First-principles data

According to GGA-PBEsol, Ti5MoCo4 (P4/mmm) has an elastic stiffness constant C33 of 318.1 GPa, an elastic stiffness constant C44 of 50.00 GPa, a VRH Poisson's ratio of 0.381, an isotropic aggregate V_P of 5.977 km/s, a transverse acoustic velocity v_T in polycrystalline form of 2.618 km/s and an elastic Debye temperature θ_D of 372.6 K.
According to r²SCAN with spin–orbit coupling, PbIF (P4/nmm) has a S_undoped(900 K) of -687 uV/K.
According to r²SCAN, Ni8In2As (P4/mmm) has a ρ × λ (worst axis) of 19.9 ×10⁻¹⁶ Ω m² and a spin polarization P of the electric current of 25 %.
According to r²SCAN, Ti3Nb2Zn3 (Immm) has a V_zz(Nb) of -1.56 ×10²¹ V/m², an electric field gradient asymmetry η at the niobium nucleus of 0.03, a magnitude of e²qQ/h at the Nb site of 12.1 MHz and a highest ν_NQR(Nb) of 2.02 MHz.
According to r²SCAN with HSE06 band edges, a Ni electrode on a-HfSiO4 (remark: a learned potential made the glass; doubtful) has a φ_Bp of 4.324 eV.
At the r²SCAN level, Rb2HfF6 (P42/mnm) shows an E_above_hull of 32 meV per atom, a cohesive energy (E_coh) of 5.13 eV per atom, a ρ_calc of 3.94 g/cm3 and a formation energy with SOC of -3.667 eV per atom.
According to r²SCAN+rVV10 with HSE06 band edges, the V(Te) defect in BiSbTe3 (R3m) (site 3a at 0 0 0.82, in the growth that favours it most) (remark: further charges may be stable) has a formation energy with the Fermi level at midgap of 1.21 eV.
According to r²SCAN+rVV10 shifted to the HSE06 gap, Cs2Pb2TeS2 (C2/m) has a computed excess of the optical onset over the energy gap of 0.41 eV, an optical absorption edge at 10 μm⁻¹ (direct transitions only) of 2.11 eV and an ideal solar cell efficiency for a 0.5 μm thick absorber with direct absorption only of 18.2 %.